Within BEEF-vdW, InTi3B4 [No. 187] (species: Al, start: crystal) is found to have an energy given off on taking up solid Al of 0.51 eV per Al atom and a mass that the first step takes up as Al of 17.9 %.